Simulation summary

Compound; Space group; Theory; Result
Cs4CdGe2O7; P-1, #2; r2SCAN shifted to the HSE06 gap; "onset of direct absorption at 1 per μm 4.42 eV; computed onset above band gap 0.69 eV; onset of direct absorption at 10 per μm 5.33 eV; direct absorption at 589 nm 0.00 per μm; efficiency of an ideal solar cell 0.5 μm thick by direct absorption 0.0 %"
RbCd2Cl5; Cmcm; r2SCAN+rVV10; distance to the next valence band 0.24 eV